Simulation summary

formula, space group, system, theory, result
monoclinic Li3In2(PO4)3 (lithium indium phosphate), "P21/c, monoclinic", -, r2SCAN shifted to the HSE06 gap, lowest photon energy with direct absorption coefficient α_dir ≥ 1 μm⁻¹ 6.71 eV; calculated absorption threshold measured from the band-gap energy 0.85 eV; lowest photon energy with direct absorption coefficient α_dir ≥ 10 μm⁻¹ 7.35 eV; coefficient of direct absorption for 589 nm light 0.00 per μm; ideal solar cell efficiency for a 0.5 μm thick absorber with direct absorption only 0.0 %
(001)-oriented tetragonal Pd2US4 surface, "I41/a, tetragonal", terminated by a half layer of Pd over 2 S, r²SCAN, "surface relaxation Δz of the outer Pd atoms (relative to the slab center, outward positive) -1.20 Å"